GFN1-xTB (tight binding) predicts that ordered CuBr$_{0.5}$Cl$_{0.5}$ (space group P$\bar{4}$m2) has an energy relative to the composition-weighted average of CuBr and CuCl in their F$\bar{4}$3m forms of -4.045 meV/atom.